Compound & Space group & Method & Magnetic moment per formula unit [μB] \\
\hline
Hg3Nb2O2F8 & Cm & r²SCAN+rVV10 & 0.00 \\
BP & R3m & DFT (r2SCAN) & 0.00 \\
CsTlY2Se4 & P2/m & r²SCAN+rVV10 & 0.00 \\
Th$_{4}$Ni$_{4}$Si$_{7}$ & Cmcm & DFT (r2SCAN) & 0.00 \\